Formula & Space group & Functional & Remark & Result \\
\hline
HfPd2Pt5 & Fmmm & r2SCAN & - & unit-cell volume 499.8 Å³; number of atoms in the cell 32 \\
KIn(TeO3)2 & Pnma & PBE0 & - & unit-cell volume (40 atoms) 669.6 Å³ \\
C7H13NO2S2 & P2_1 & r2SCAN+rVV10 & - & cell volume (50 atoms) 439.0 Å³ \\
TaW2CN2 & Amm2 & PBEsol & - & volume of the unit cell 124.2 Å³; number of formula units Z 2 \\
K2PuHfO6 & Fm-3m & r2SCAN & - & unit cell volume (40 atoms) 571.6 Å³; volume per atom 14.29 Å³ \\
In3Ga2P5 & I-4m2 & PBEsol & - & volume of the unit cell 463.6 Å³; number of formula units Z 2 \\
IrIn3 & Pnma & PET-OMAD-S (machine-learned potential) & - & volume of the unit cell (Z = 4) 328.7 Å³ \\
CaIrZn & Imma & r2SCAN & - & volume of the unit cell 214.0 Å³; number of atoms in the cell 12; volume per atom 17.83 Å³ \\
Pb2BiSb3O6S6 & P1 & r2SCAN & - & volume of the conventional unit cell (Z = 1) 350.7 Å³ \\
CaCdSn2O6 & R3 & MACE-MPA-0+D3(BJ) (machine-learned potential) & - & conventional cell volume (hexagonal axes, 30 atoms) 402.4 Å³ \\
Tl2VO3 & I4mm & r2SCAN+rVV10 & - & volume of the conventional unit cell 206.2 Å³; number of atoms in the cell 12 \\
SrSe3 & Aea2 & r2SCAN+rVV10 & - & unit cell volume (Z = 4) 453.1 Å³ \\
Sr2VO3(PO4) & Cm & r2SCAN & - & conventional cell volume 342.8 Å³; number of formula units Z 2 \\
Ta5VPd2 & P-4m2 & PBEsol & - & unit cell volume 131.2 Å³; number of atoms in the cell 8; volume per atom 16.39 Å³ \\
KMo3Te3 & P6_3/m & r2SCAN & doubtful: two programs disagree under PBEsol & conventional cell volume 383.3 Å³; number of formula units Z 2 \\
In4GaAs5 & I-4 & MACE-MPA-0 (machine-learned potential) & - & cell volume V 569.9 Å³; number of formula units Z 2 \\
MgCd2ZnS4 & Pmm2 & PBEsol & - & cell volume V 181.5 Å³; number of formula units Z 1; volume per atom 22.69 Å³ \\
MnPdO4 & C2/m & SevenNet-l3i5+D3(BJ) (machine-learned potential) & - & cell volume (Z = 2) 135.2 Å³ \\
In2HfBr5Cl & I4mm & r2SCAN+rVV10 & - & unit-cell volume (18 atoms) 557.1 Å³ \\
Ba2Cu3AuP8 & C2 & r2SCAN & - & conventional cell volume (Z = 2) 604.7 Å³ \\
β-mercury sulfide & F-43m & PBEsol & - & unit cell volume 204.2 Å³; number of atoms in the cell 8 \\
SnSi3 & P-3m1 & HSE06 & - & cell volume 187.3 Å³; number of formula units Z 2 \\
CuNiH3 & Pm-3m & MS1 & - & conventional cell volume (5 atoms) 32.70 Å³ \\
niobium dioxide & I4_1/amd & PBE & - & unit cell volume 144.6 Å³; number of formula units Z 4 \\
Ag2Cr3NbS8 & C2 & r2SCAN & - & unit-cell volume 540.4 Å³; number of atoms in the cell 28 \\
Fr2AgBiCl6 & Fm-3m & r2SCAN+D3(BJ)-ATM & - & unit cell volume (Z = 4) 1261 Å³ \\
Sc2InGaO6 & P-3m1 & MACE-MPA-0+D3(BJ) (machine-learned potential) & - & conventional cell volume 123.6 Å³; number of formula units Z 1 \\
HfTc3B2 & P6/mmm & r2SCAN & - & unit cell volume 77.70 Å³; number of formula units Z 1 \\
ordered K0.4Na0.6I & I4/mmm & PBEsol & - & cell volume V (20 atoms) 743.3 Å³ \\
BaSrSn2Se6 & Amm2 & PBEsol & - & unit cell volume 520.5 Å³; number of atoms in the cell 20 \\
chalcopyrite manganese germanium diphosphide & - & r2SCAN & - & volume of the conventional unit cell 329.9 Å³; number of formula units Z 4 \\
In2Al3As4Bi & R3m & r2SCAN & - & cell volume (hexagonal axes) 803.9 Å³; number of formula units Z 3 \\